tetragonal Mg-Pt-Ir compound Mg2Pt9Ir (P4/mmm)
functional: r2SCAN+rVV10
remark: doubtful
net magnetic moment: 1.95 μB per formula unit